Simulation summary

When tetragonal Al2FeMn in P4/mmm is calculated with r2SCAN, the Im ε_inter at ħω = 0.5 eV is 55, the Im ε_inter at ħω = 0.75 eV is 32, the Im ε_inter at ħω = 1 eV is 32, the Im ε_inter at ħω = 1.25 eV is 31, the Im ε_inter at ħω = 1.5 eV is 28 and the Im ε_inter at ħω = 2 eV is 19. We ran r2SCAN on CoNiPt2 in Pmmm and found that its Im ε_inter at ħω = 0.5 eV is 62, its Im ε_inter at ħω = 0.75 eV is 51, its Im ε_inter at ħω = 1 eV is 44, its Im ε_inter at ħω = 1.25 eV is 39, its Im ε_inter at ħω = 1.5 eV is 34 and its Im ε_inter at ħω = 2 eV is 27. We ran r2SCAN on rhombohedral ZnMg2Ba in R3m and found that its Im ε_inter at ħω = 0.5 eV is 69, its Im ε_inter at ħω = 0.75 eV is 54, its Im ε_inter at ħω = 1 eV is 29, its Im ε_inter at ħω = 1.25 eV is 20, its Im ε_inter at ħω = 1.5 eV is 13 and its Im ε_inter at ħω = 2 eV is 11. When orthorhombic VTaB2 in Amm2 is calculated with r2SCAN, the Im ε_inter at ħω = 0.5 eV is 62, the Im ε_inter at ħω = 0.75 eV is 49, the Im ε_inter at ħω = 1 eV is 40, the Im ε_inter at ħω = 1.25 eV is 37, the Im ε_inter at ħω = 1.5 eV is 29 and the Im ε_inter at ħω = 2 eV is 19.